r²SCAN predicts that tetragonal Mg2Zr2PdAuIn2 [P-4m2, tetragonal] (remark: doubtful) has a ΔE_mix vs. F-43m MgZrPdIn and F-43m MgZrAuIn of -8.079 meV/atom.